With HSE06 + SOC, we obtain for electron carriers in perrierite-type Sr4Ti5Si4O22 (C2/m, #12) a peak τ-scaled power factor σS²/τ at 300 K of 5.3 ×10¹⁰ W/(m K² s), a peak τ-scaled power factor σS²/τ at 600 K of 10 ×10¹⁰ W/(m K² s) and a peak τ-scaled power factor σS²/τ at 900 K of 14 ×10¹⁰ W/(m K² s).
With r²SCAN, we obtain for Mg2NiRh (P4/mmm) a L* (CIELAB colour) of 83, a CIELAB a* of -1, a b* coordinate in CIELAB colour space of 9 and a C*ab of 9.
Calculations on Au2Zn5 (C2/c, #15) with r²SCAN yield an unscreened free-carrier plasma energy ħω_p of 6.90 eV, a minimum unscreened plasma energy over polarizations of 6.32 eV, a lowest plasmon frequency of 11.02 eV, a −Re(ε)/Im(ε) at a wavelength of 633 nm of 1.4, a solar absorptance of an opaque sample of 20 % and a luminous transmittance T_lum for a 10 nm thin film of 25 %.
With r²SCAN with HSE06 band edges, we obtain for F_{Se} in Cu2BeSnSe4 (I-4, #82) (growth conditions giving the lowest defect formation energy) a ΔEf(q = -1) with the Fermi energy at the VBM of 2.38 eV.
With r²SCAN, we obtain for CsFeHfS3 (P-1, #2) a computed Eg of 0.40 eV.
Calculations on Ag substituting for Mg in BaSr2Mg (C2/m) (1 in 8) with GGA-PBEsol yield a density of states within about 0.4 eV of the Fermi energy of 1.152 states/eV per atom.
Calculations on Lu2MoWN6 (R3) with r²SCAN yield an enthalpy of mixing ΔH_mix from the R3c end members LuWN3 and LuMoN3 of 2.883 meV atom⁻¹.
Calculations on Rb2TbGaSi4O12 (C2/c, #15) with r²SCAN yield a Vzz(Ga) of 2.94 ×10²¹ V/m², a Ga quadrupolar asymmetry parameter ηQ of 0.38, a Ga quadrupolar coupling constant CQ (absolute value) of 12.2 MHz and a highest pure quadrupole resonance frequency of gallium of 6.23 MHz.